Simulation summary

crystal, space group, method, result
ZnCuTeF, #129, DFT-LDA, volume of the unit cell 121.4 Å³; number of formula units Z 2
Al4NPAs2, R3m, DFT (PBEsol), "cell volume V (hexagonal axes, Z = 3) 454.1 Å³"